Computed values

We ran r2SCAN on Sc2Ru5P3 (Cmc21) and found that its plasma frequency is 1.72 eV, its rms Fermi velocity is 1.96 ×10⁵ m/s, its resistivity times mean free path is 35.4 ×10⁻¹⁶ Ω m², its lowest plasma frequency is 1.45 eV, its highest plasma frequency is 2.16 eV and its resistivity times mean free path along best axis is 22.4 ×10⁻¹⁶ Ω m².

When Zr$_{5}$C$_{4}$N (Immm, #71) is calculated with r2SCAN, the plasma frequency is 4.22 eV, the rms Fermi velocity is 7.31 ×10⁵ m/s, the resistivity times mean free path is 21.0 ×10⁻¹⁶ Ω m², the lowest plasma frequency is 3.70 eV, the highest plasma frequency is 4.72 eV and the resistivity times mean free path along best axis is 17.6 ×10⁻¹⁶ Ω m².

We ran r²SCAN+U on CuNiTeO6 (P42nm) and found that its plasma frequency is 0.30 eV, its rms Fermi velocity is 1.11 ×10⁵ m/s, its resistivity times mean free path is 689 ×10⁻¹⁶ Ω m², its lowest plasma frequency is 0.29 eV, its highest plasma frequency is 0.31 eV and its resistivity times mean free path along best axis is 635 ×10⁻¹⁶ Ω m².

When Mn$_{3}$Pt$_{7}$ (C2/m, #12) is calculated with r2SCAN, the plasma frequency is 3.29 eV, the rms Fermi velocity is 3.02 ×10⁵ m/s, the resistivity times mean free path is 15.4 ×10⁻¹⁶ Ω m², the lowest plasma frequency is 2.89 eV, the highest plasma frequency is 3.48 eV and the resistivity times mean free path along best axis is 13.3 ×10⁻¹⁶ Ω m².

We ran r2SCAN on Ni$_{6}$ZnIn (P4/mmm, #123) and found that its plasma frequency is 4.87 eV, its rms Fermi velocity is 4.15 ×10⁵ m/s, its resistivity times mean free path is 10.5 ×10⁻¹⁶ Ω m², its lowest plasma frequency is 4.85 eV, its highest plasma frequency is 4.90 eV and its resistivity times mean free path along best axis is 10.4 ×10⁻¹⁶ Ω m².

When CeFeH$_{5}$ (Immm, #71) is calculated with r2SCAN, the plasma frequency is 2.27 eV, the rms Fermi velocity is 1.84 ×10⁵ m/s, the resistivity times mean free path is 33.6 ×10⁻¹⁶ Ω m², the lowest plasma frequency is 0.26 eV, the highest plasma frequency is 3.91 eV and the resistivity times mean free path along best axis is 11.4 ×10⁻¹⁶ Ω m².

We ran r2SCAN on YScIr$_{2}$ (Cmmm, #65) and found that its plasma frequency is 4.84 eV, its rms Fermi velocity is 7.35 ×10⁵ m/s, its resistivity times mean free path is 16.8 ×10⁻¹⁶ Ω m², its lowest plasma frequency is 4.27 eV, its highest plasma frequency is 5.77 eV and its resistivity times mean free path along best axis is 10.5 ×10⁻¹⁶ Ω m².

We ran r2SCAN on ZrCuAuIn (F$\bar{4}$3m, #216) and found that its plasma frequency is 5.15 eV, its rms Fermi velocity is 7.57 ×10⁵ m/s and its resistivity times mean free path is 14.1 ×10⁻¹⁶ Ω m².